Formula	Symmetry	Theory	Remark	Result
SnAgBa	P63/mmc	r2SCAN meta-GGA	-	volume of the unit cell 369.5 Å³; number of atoms in the cell 12
BiAg2NaCl6	R-3	r2SCAN+rVV10	-	volume of the unit cell (hexagonal axes, 30 atoms) 772.8 Å³
SnMgCaO4	I4mm	GGA-PBEsol	-	unit cell volume (Z = 2) 183.0 Å³
HfTiVSi6	Cm	PET-OMAD-S (machine-learned potential)	doubtful: it relaxed to a cell whose proportions differ from the given one's by over 8%	conventional cell volume (Z = 2) 255.7 Å³
KO3I	P21/m	r2SCAN meta-GGA	-	cell volume (10 atoms) 192.9 Å³
Al2Si2S5O	Cm	LAK	-	conventional cell volume 355.1 Å³; number of atoms in the cell 20
Al7Ag2Ca3	R-3m	r2SCAN meta-GGA	-	unit-cell volume (hexagonal axes, Z = 3) 726.3 Å³
Eu4SeS3	Pm-3m	MACE-MPA-0 (machine-learned potential)	-	cell volume V 208.5 Å³; number of formula units Z 1
Fe4K2O7	P-31m	r2SCAN+U	-	conventional cell volume 161.3 Å³; number of formula units Z 1
Zn2CdMg2Te5	I-4m2	HSE06 hybrid DFT	-	unit cell volume 642.5 Å³; number of formula units Z 2
In4ZnAg	P4/nbm	r2SCAN meta-GGA	-	unit cell volume 265.7 Å³; number of atoms in the cell 12
ZnCd3S3Te	P3m1	HISS	-	conventional cell volume 206.8 Å³; number of formula units Z 1
CrGdF6	Fm-3m	GGA-PBE	-	unit-cell volume 572.5 Å³; number of atoms in the cell 32
Pt8ReO4(PO4)(SO4)6	P-4	r2SCAN meta-GGA	-	unit-cell volume 670.1 Å³; number of formula units Z 1
wurtzite AlP	P63mc	DFT-LDA	-	volume of the conventional unit cell 80.61 Å³; number of formula units Z 2
monoclinic tungsten diphosphide	-	PET-OMAD-S (machine-learned potential)	-	unit cell volume 173.7 Å³; number of atoms in the cell 12; volume per atom 14.48 Å³
Mo13Nb2Ta	P4/mmm	HISS	-	unit-cell volume 251.1 Å³; number of formula units Z 1
MgCr7S12O48	P1	r2SCAN+U	-	cell volume (Z = 1) 846.6 Å³
C6H3ClN2O4	P21/c	r2SCAN+rVV10	-	unit cell volume (64 atoms) 755.2 Å³
Co5Pt6	Immm	EAM (force field)	doubtful: it relaxed to a cell whose proportions differ from the given one's by over 8%	unit-cell volume (Z = 2) 290.2 Å³
MgGa3	Pm-3m	PET-OMat-S (machine-learned potential)	-	cell volume V 75.53 Å³; number of atoms in the cell 4
AuNaF6	R-3	r2SCAN meta-GGA	-	unit cell volume (hexagonal axes) 342.2 Å³; number of atoms in the cell 24; volume per atom 14.26 Å³
Au3Cu2Ca	P6/mmm	r2SCAN+SOC	-	volume of the unit cell (6 atoms) 109.4 Å³
Pd2HfGa	Fm-3m	r2SCAN+rVV10	-	volume of the unit cell (Z = 4) 256.2 Å³